Calculated properties

- Zr3SbN in #63: r²SCAN volume of the conventional unit cell 364.4 Å³, number of atoms in the cell 20
- NiAl2 in #225: EAM (force field) volume of the conventional unit cell (12 atoms) 203.5 Å³
- MgPb3O4 in #107: LDA volume of the conventional unit cell 288.5 Å³, number of formula units Z 2
- C4H4I2 in #2: HSE06+D3 volume of the conventional unit cell (20 atoms) 351.1 Å³, volume per atom 17.55 Å³
- Ag4Mo5O17 in #2: HSE volume of the conventional unit cell (52 atoms) 747.8 Å³
- BaScF6 in #166: r²SCAN volume of the conventional unit cell (hexagonal axes) 361.9 Å³, number of atoms in the cell 24
- RbK2NaMg6Sn2O12 in Cmcm: r2SCAN+rVV10 volume of the conventional unit cell (96 atoms) 1116 Å³, volume per atom 11.63 Å³
- Fe3C2 in #63: HISS (remark: doubtful: the cell isn't fully relaxed) volume of the conventional unit cell 183.7 Å³, number of formula units Z 4
- livingstonite HgSb4S8: PBE+D3 volume of the conventional unit cell (104 atoms) 2412 Å³
- γ-TeO2 in P212121: r²SCAN volume of the conventional unit cell 190.2 Å³, number of formula units Z 4, volume per atom 15.85 Å³
- Pb3Si in R3m: PET-MAD-S 1.6 (machine-learned potential) volume of the conventional unit cell (hexagonal axes) 428.6 Å³, number of formula units Z 3, volume per atom 35.72 Å³
- Ti4SnC2As in #187: r²SCAN volume of the conventional unit cell 112.6 Å³, number of formula units Z 1, volume per atom 14.08 Å³